Simulation summary

rubidium lithium thorium sulfide Rb₂Li₂ThS₄ in #12 | r2SCAN+rVV10 | distance to the next valence band: 0.13 eV
Rb₃SbSe₄ in #62 | r2SCAN+rVV10 | distance to the next valence band: 0.00 eV
Ba₂GeO₂Te₂ in #11 | r2SCAN+rVV10 | distance to the next valence band: 0.22 eV
Ag₂SiTe₃ in #14 | r2SCAN+rVV10 | distance to the next valence band: 0.00 eV
BaLaAs₂S₆ in #14 | r2SCAN+rVV10 | distance to the next valence band: 0.00 eV
rubidium zinc bromide Rb₃ZnBr₅ in #62 | r2SCAN+rVV10 | distance to the next valence band: 0.00 eV
lithium thallium strontium chloride LiTlSrCl₄ in #11 | r2SCAN+rVV10 | distance to the next valence band: 0.00 eV
C₁₆H₁₄O₄S in #2 | r2SCAN+rVV10 | distance to the next valence band: 0.03 eV
LiZnPSe₄ in #82 | r2SCAN+rVV10 | distance to the next valence band: 0.57 eV
K₃TbSi₂O₇ in #193 | DFT (r2SCAN) | distance to the next valence band: 0.00 eV
potassium uranium chloride K₂UCl₈ in #12 | r2SCAN+rVV10 | distance to the next valence band: 0.00 eV
ordered LiZrIrSn₀.₅Ge₀.₅ in #115 | DFT (r2SCAN) | distance to the next valence band: 0.00 eV
C₄H₈AgNO₃S₂ in #14 | r2SCAN+rVV10 | distance to the next valence band: 0.00 eV
cesium thorium tungsten oxide Cs₂ThW₃O₁₂ in #166 | DFT (r2SCAN) | distance to the next valence band: 0.16 eV
CsIF₂ in #194 | DFT (r2SCAN) | distance to the next valence band: 0.00 eV
NaSeO₂Br in #11 | DFT (r2SCAN) | distance to the next valence band: 0.09 eV